MACE-MPA-0 (machine-learned potential) gives RhCuAl4 (P4/mmm) a volume of the conventional unit cell of 99.68 Å³ and a number of formula units Z of 1.
DFT-LDA gives Au5Sn (P-1) a volume of the conventional unit cell of 104.6 Å³ and a number of formula units Z of 1.
DFT (r2SCAN) predicts that Rb2Tl2RhO6 (C2/m) has a volume of the conventional unit cell of 371.1 Å³ and a number of formula units Z of 2.
DFT (r2SCAN) gives Sc6PtS2 (P-62m) a volume of the conventional unit cell (9 atoms) of 171.4 Å³ and a volume per atom of 19.04 Å³.
PET-OMat-S (machine-learned potential) predicts that ZrMoN2 (P-6) has a volume of the conventional unit cell of 141.9 Å³ and a number of atoms in the cell of 12.
r2SCAN+SOC predicts that MoAl (Pmma) has a volume of the conventional unit cell of 60.62 Å³ and a number of atoms in the cell of 4.
MACE-MPA-0 (machine-learned potential) gives ZnCdSn2P3As (P1) a volume of the conventional unit cell of 203.3 Å³ and a number of atoms in the cell of 8.
DFT (PBE) gives NiGa4 (I4/mmm) a volume of the conventional unit cell of 174.4 Å³ and a number of formula units Z of 2.
r2SCAN+rVV10 predicts that Pb2MgCdTe2O12 (P-3) has a volume of the conventional unit cell (18 atoms) of 226.3 Å³ and a volume per atom of 12.57 Å³.
PET-OMat-S (machine-learned potential) gives Ca5Ga2N4 (Cmce) a volume of the conventional unit cell of 784.3 Å³, a number of atoms in the cell of 44 and a volume per atom of 17.82 Å³.
r2SCAN+rVV10 predicts that Rb2SiTe5 (I4/mcm) has a volume of the conventional unit cell (32 atoms) of 1142 Å³.
DFT (r2SCAN) predicts that BaSrNi6 (R-3m) has a volume of the conventional unit cell (hexagonal axes) of 445.8 Å³ and a number of formula units Z of 3.
SevenNet-0 (machine-learned potential) predicts that NaSc2AsO6 (R3) has a volume of the conventional unit cell (hexagonal axes) of 351.1 Å³ and a number of atoms in the cell of 30.
DFT (r2SCAN) gives Ba4Sr2ZrO8 (I4/mmm) a volume of the conventional unit cell of 594.5 Å³ and a number of atoms in the cell of 30.
DFT (PBEsol) gives HfLu (P-6m2) a volume of the conventional unit cell (Z = 1) of 47.89 Å³.
DFT (PBE) gives SnGe6Si (Pm) a volume of the conventional unit cell of 199.2 Å³, a number of atoms in the cell of 8 and a volume per atom of 24.90 Å³.
r2SCAN+rVV10 predicts that Ba3Bi2Te2S4 (R-3m) has a volume of the conventional unit cell (hexagonal axes, Z = 3) of 1066 Å³.
DFT (PBE) gives CsBrF6 (R-3m) a volume of the conventional unit cell (hexagonal axes, Z = 3) of 490.8 Å³.
PET-OMat-S (machine-learned potential) predicts that Ta2Zr2VN5 (P-6m2) has a volume of the conventional unit cell of 110.2 Å³, a number of atoms in the cell of 10 and a volume per atom of 11.02 Å³.
AM05 predicts that Sr4Sb2Se (I4/mmm) has a volume of the conventional unit cell of 533.6 Å³ and a number of formula units Z of 2.
SevenNet-0 (machine-learned potential) gives CdGe3Se2Te2 (R3m) a volume of the conventional unit cell (hexagonal axes, 24 atoms) of 630.9 Å³.
DFT (PBEsol) gives NdSH (P4/nmm) a volume of the conventional unit cell of 93.96 Å³ and a number of atoms in the cell of 6.
DFT (PBEsol) gives orthorhombic LaTaO4 a volume of the conventional unit cell of 323.7 Å³, a number of atoms in the cell of 24 and a volume per atom of 13.49 Å³.
DFT (r2SCAN) gives Sc2Co2Ni15 (R-3m) a volume of the conventional unit cell (hexagonal axes, 57 atoms) of 673.7 Å³ and a volume per atom of 11.82 Å³.
r2SCAN-L gives VFe3 (Pm-3m) (remark: doubtful) a volume of the conventional unit cell (4 atoms) of 47.18 Å³.
EAM (force field) predicts that TiWAg3Al3 (Pmmm) has a volume of the conventional unit cell of 137.5 Å³ and a number of atoms in the cell of 8.
DFT (PBE) gives CuPt-ordered In2SbAs (R3m) a volume of the conventional unit cell (hexagonal axes) of 396.3 Å³ and a number of formula units Z of 3.
MACE-MPA-0 (machine-learned potential) gives Mn2TiSnO6 (R3) a volume of the conventional unit cell (hexagonal axes, Z = 3) of 357.2 Å³.
DFT (r2SCAN) predicts that ScIn2AlN4 (P4/mmm) has a volume of the conventional unit cell (8 atoms) of 91.80 Å³.
DFT (r2SCAN) predicts that LaTiSn3 (P63/mmc) has a volume of the conventional unit cell of 256.0 Å³ and a number of formula units Z of 2.
PET-OMat-S (machine-learned potential) predicts that Cs2Na3LiAsP (Pm) has a volume of the conventional unit cell of 257.2 Å³ and a number of formula units Z of 1.
CAM-B3LYP predicts that CdHg2MgTe4 (I-4) has a volume of the conventional unit cell of 560.3 Å³, a number of formula units Z of 2 and a volume per atom of 35.02 Å³.